{"compound": "SrPtAgGe2", "space_group": "F222", "method": "r2SCAN meta-GGA", "unit cell volume [Å³]": 411.3, "number of formula units Z": 4}